[PET-MAD-S 1.6 (machine-learned potential)] Ta4VW (space group #123): atomic volume = 17 A^3/atom